HSEsol predicts that AgAlTe2 (space group I-42d) has a unit-cell volume of 477.0 Å³ and a number of atoms in the cell of 16. PET-OMat-S (machine-learned potential) gives MoZn3 (space group Pm-3m) a unit-cell volume of 57.82 Å³ and a number of atoms in the cell of 4. r2SCAN predicts that Cs2Cu2HfS4 (space group C2/m) has a unit-cell volume of 418.9 Å³ and a number of formula units Z of 2. r2SCAN predicts that CoAu5InSn (space group Pm) (remark: doubtful) has a unit-cell volume of 144.5 Å³, a number of atoms in the cell of 8 and a volume per atom of 18.06 Å³.